Computed values

Task: estimate the r2SCAN+U+rVV10 result for Cs2MoBrCl5 (I4mm).
Answer: vibrational free energy at 50 K 24 meV/atom, vibrational free energy at 100 K 17 meV/atom, vibrational free energy at 200 K -9 meV/atom, vibrational free energy at 298 K -47 meV/atom, vibrational free energy at 600 K -206 meV/atom and vibrational free energy at 1000 K -477 meV/atom

Task: estimate the r²SCAN result for Ba1 In4 Sn2 (Cmmm, No. 65).
Answer: theoretical band gap Eg 0.00 eV

Task: estimate the r2SCAN+rVV10 result for C8H17Cl4N3O4Sn (Ima2, No. 46).
Answer: valence-band separation Ev1 − Ev2 0.00 eV

Task: estimate the r2SCAN with HSE06 band edges result for S-site As in lithium hexathiohypodiphosphate (Li4P2S6) (P-3m1, No. 164) (on the 6i (0.23, 0.77, 0.24) site).
Answer: ZPL energy for electron capture by the 0 charge state 1.92 eV, structural relaxation energy after a defect of charge 0 captures an electron 0.59 eV, mean phonon energy Eph for capture of an electron by the 0 charge state 48 meV, Huang–Rhys factor S (lower bound, electron capture, q = 0) 12.2, classical ΔEb for nonradiative electron capture at charge 0 0.75 eV and emission maximum assuming radiative electron capture by a center of charge 0 1.33 eV